Simulation summary

Within r²SCAN, Zr2Mo4Ga3C3 (C2/c) is found to have an elastic stiffness constant C46 of 3.5 GPa.
Within r²SCAN, Ca2MgZn4Al3 (P-4m2) is found to have an E_form of -0.25 eV per atom.
LiBaCeSe3 (Cmcm) was studied in r²SCAN+rVV10, where its formation energy relative to the convex hull equals 0.0 meV/atom, its E_coh equals 4.82 eV per atom and its theoretical density equals 5.16 g/cm3.
Y2CoNiGe4 (Amm2) was studied in r²SCAN, where its reflectance at 450 nm equals 45 %, its reflectance at 550 nm equals 43 %, its reflectance at 633 nm equals 46 % and its reflectance at 650 nm equals 47 %.
Within r²SCAN, the (10-10) surface of GdNiZn (P-62m) (ending in Gd over Ni) is found to have a mean of the two principal surface stresses (tension positive) of 0.7 N/m.
The N_i (q = 0) defect in Y9Al3N2 (P-3m1) (cell size N_atoms = 28) was studied in r²SCAN, where its max. displacement of host atoms equals 0.058 Å.
Within r²SCAN, YRuIn (P-62m) is found to have a reflectance at 450 nm of 55 %, a reflectance at 550 nm of 61 %, a reflectance at 633 nm of 61 % and a reflectance at 650 nm of 61 %.
NaBrO2·3H2O (P-1) was studied in r²SCAN and r²SCAN+rVV10, where its static dielectric constant κ equals 4.7.
Within r²SCAN, UMo13P9 (P-6m2) is found to have a ħω_p of 2.23 eV, a Fermi velocity vF (rms) of 2.56 ×10⁵ m/s, a ρλ of 27.6 ×10⁻¹⁶ Ω m², a plasma frequency along the direction where it is lowest of 1.69 eV, a highest plasma frequency ωp in any direction of 3.03 eV and a resistivity scaling figure of merit ρλ for the best axis of 14.9 ×10⁻¹⁶ Ω m².
BaCu2Ge2 (I4/mmm) was studied in r²SCAN, where its ρλ along the worst axis equals 14.3 ×10⁻¹⁶ Ω m².
Sr3Ag2Zn9 (Immm) was studied in r²SCAN, where its ρλ along the worst axis equals 22.3 ×10⁻¹⁶ Ω m².
Within r²SCAN, YBO3 (P-1) is found to have a bulk-to-shear modulus ratio of 1.90, a longitudinal wave velocity of 6.64 km s⁻¹, a transverse sound velocity of 3.69 km s⁻¹, an average elastic wave velocity vm of 4.11 km s⁻¹, a Debye temperature TD of 548 K and a minimum lattice thermal conductivity κ_min of 1.6 W/mK.
Within r²SCAN and r²SCAN+rVV10, AgAlSnSe4 (I-4) is found to have a clamped-ion dielectric permittivity ε(∞) of 7.10, a lattice contribution to the static dielectric constant of 2.62, an optical refractive index of 2.66, a birefringence Δn of 0.011, a reflectivity below the band gap of 0.206 and a clamped-ion polarisability of 29.9 Å³ per formula unit.
Within r²SCAN, Hf2Ni3Ga5 (Cmc2_1) is found to have a total magnetic moment per atom of 0.00 μB per atom.
LiCa2InGe2 (Pnma) was studied in r²SCAN, where its Li–Ge nearest-neighbor distance equals 2.70 Å, its In–Ge nearest-neighbor distance equals 2.80 Å and its Ca–Ge nearest-neighbor distance equals 3.07 Å.
Hf3S3Se2Te (R3) was studied in r²SCAN+D3(BJ), where its E_form equals -1.62 eV per atom.
The Ag_Au defect (next to 2 In and 4 Sn) in Au4InSn5 (C2/m) (1/20 substitution) was studied in optPBE-vdW, where its DOS near EF (about ±0.4 eV) equals 0.398 states/eV per atom.
Within r²SCAN, RbLuBeF6 (P2_1/m) (300 K) is found to have a lattice thermal conductivity along the a axis of 1.9 W/mK, a LTC along the b-axis of 2.9 W/mK and a lattice thermal conductivity κl in the c direction of 1.9 W/mK.
Within r²SCAN, PdIrSbO6 (P-31c) is found to have a spin polarization P at the Fermi energy of 100 %.
Within HSE06, Si on La's site next to a vacancy of La in hexagonal La2O3 (P-3m1) (remark: the host may rearrange around Si_La–v_La(+1); Si_La–v_La can rearrange into a lower defect) is found to have a net magnetic moment of the defect with charge +1 of 1 μ_B.
Within r²SCAN, BaMgIn6 (P4/mmm) is found to have an E_form of -0.33 eV per atom.
Hf3Fe4In (R-3m) was studied in PBEsol, where its calculated VBM–CBM gap equals 0.00 eV.
Within r²SCAN+U, Sr2Cr(CO3)F5 (P2_1/c) is found to have a formation energy relative to the convex hull of 0.0 meV/atom and a theoretical density of 3.98 g/cm3.
In2CoNiSb2 (R3m) was studied in MACE-MPA-0 (machine-learned potential), where its mean atomic volume equals 20.3 Å3/atom.
Al/As site exchange in ordered AlAs0.5P0.5 (P-4m2) (charge: 0) was studied in r²SCAN, where its formation energy of a close antisite pair equals 4.98 eV.
BaZn2S3 (Cmc2_1) was studied in r²SCAN, where its total magnetic moment per atom equals 0.00 μB per atom.
CsBePuSe3 (P21/m) was studied in r²SCAN+rVV10 shifted to the HSE06 gap, where its calculated blueshift of the absorption onset from the bandgap equals 0.01 eV, its photon energy hν at the 10 per micron onset of direct absorption equals 2.35 eV, its 589 nm absorption coefficient due to k-conserving transitions equals 0.00 per μm and its ideal solar cell efficiency η (thickness L = 0.5 μm, direct absorption) equals 17.9 %.
LaAgZnAl2 (I-4m2) was studied in PET-MAD-S 1.6 (machine-learned potential), where its frequency of the lowest Γ-point optical mode (negative values denote imaginary frequencies) equals 63.75 cm^-1.
double perovskite Ca2FeOsO6 (P2_1/c) (300 K) was studied in r²SCAN+U, where its median free path of the heat carriers equals 34 nm, its median heat-carrier speed equals 3.3 km s⁻¹ and its τ_median of heat-conducting phonons equals 8.1 ps.
PbCrAsO6 (P312) was studied in r²SCAN+U, where its Pb 6s PDOS per atom integrated over occupied states equals 1.8, its VBM-referenced center of mass of the occupied Pb 6s partial DOS equals -5.67 eV, its Pb 6p PDOS per atom integrated over occupied states equals 0.8, its VBM-referenced center of mass of the occupied Pb 6p partial DOS equals -4.14 eV, its Cr 3d PDOS per atom integrated over occupied states equals 3.9 and its VBM-referenced center of mass of the occupied Cr 3d partial DOS equals -4.05 eV.
CeCm4N5 (R-3m) was studied in r²SCAN, where its electronic density of states at the Fermi level N(EF) equals 0.20 per eV per atom.
Within r²SCAN+rVV10 shifted to the HSE06 gap, Sr3CrP3 (Cmce) is found to have a na(589 nm) of 2.22, a b-axis refractive index at 589 nm of 2.92 and a refractive index along the c axis at 589 nm of 2.90.